compound; space group; theory; result
MnP4; Cc; r²SCAN; "closest P–P contact distance 2.18 Å; first-neighbor distance r(Mn–P) 2.20 Å"
Chevrel phase LuMo₆S₈; -; r²SCAN; "first-neighbor distance r(Mo–S) 2.41 Å; first-neighbor distance r(Lu–S) 2.64 Å"